First-principles data

With HISS+SOC, we obtain for strontium lithium antimonide (SrLiSb) (No. 187) a conventional cell volume (Z = 1) of 86.07 Å³.
With DFT (r2SCAN), we obtain for intermetallic NbCo2Al (No. 123) a conventional cell volume (Z = 1) of 50.25 Å³.
With PBE+D3, we obtain for magnesium zinc oxide (MgZnO2) (No. 160) a conventional cell volume (hexagonal axes) of 146.6 Å³ and a number of formula units Z of 3.
Calculations on Sc3Cu2Cd (P4/mmm) with PET-OMAD-S (machine-learned potential) yield a conventional cell volume of 108.3 Å³, a number of atoms in the cell of 6 and a volume per atom of 18.05 Å³.
Calculations on orthorhombic-II ZrO2 with PET-OMat-S (machine-learned potential) yield a conventional cell volume (Z = 4) of 123.8 Å³ and a volume per atom of 10.31 Å³.
Calculations on intermetallic TiAg2Au (No. 69) with EAM (force field) yield a conventional cell volume (Z = 4) of 276.7 Å³ and a volume per atom of 17.29 Å³.
With hybrid DFT (HSE06), we obtain for Al5NAs2Sb2 (R3m) a conventional cell volume (hexagonal axes) of 679.8 Å³, a number of formula units Z of 3 and a volume per atom of 22.66 Å³.
With hybrid DFT (HSE06), we obtain for ScHf2Ir3 (P4/mmm) a conventional cell volume of 102.6 Å³ and a number of atoms in the cell of 6.